Task: estimate the r²SCAN+rVV10 result for C2H8Cl6CuNZr (P21/c).
Answer: electron effective mass at 4° from the a axis 7.0 m0 and b-axis electron effective mass 9.1 m0

Task: estimate the WC result for Sb2O5 (#15) (remark: doubtful: it includes the strain energy of another functional's geometry).
Answer: ΔE_f -1.32 eV/atom
Experimentally, it has a formation enthalpy of -232 kcal/mol, or -1.44 eV/atom (298 K).

Q: What does r²SCAN+rVV10 give for C19H13Cl2NO2S (#2)?
A: The hull distance is 267 meV atom⁻¹, the cohesive energy is 5.17 eV/atom and the D_calc is 1.56 g/cm3.

Task: estimate the DFT-r2SCAN result for the Ti3AlC(001) surface (#63) (terminated by Ti over C).
Answer: vacuum work function 3.82 eV

Q: What does r²SCAN+rVV10 shifted to the HSE06 gap give for BaLaCuTeSe2 (Pnma)?
A: The calculated absorption onset energy minus bandgap is 0.34 eV, the direct optical absorption onset E_onset at 10 μm⁻¹ is 2.67 eV, the absorption coefficient at 589 nm from direct transitions is 2.9 per μm and the ideal solar conversion efficiency of a 0.5 micron thick PV cell without phonon-assisted absorption is 20.6 %.

Q: What does r²SCAN+rVV10 give for amorphous lanthanum hafnium zirconium oxide (Hf/(La+Hf+Zr) = 0.37, Zr/(La+Hf+Zr) = 0.17) (remark: a learned potential made the glass; this method failed its lab check; its conductivities tend to be low)?
A: The AF thermal conductivity at 600 K is 0.887 W/m-K.

Task: estimate the r²SCAN+rVV10 with HSE06 band edges result for Li on Zn's site in MgZnSe2 (Pmn21) (in the growth that favours it most) (remark: further charges may be stable).
Answer: energy of defect formation with the Fermi level at the gap centre 0.12 eV

Q: What does DFT-r2SCAN give for Sc2Mg3Ag3 (#160)?
A: The shortest Mg–Ag distance is 2.80 angstrom, the shortest Sc–Ag distance is 2.85 angstrom and the nearest-neighbour Mg–Mg distance is 2.96 angstrom.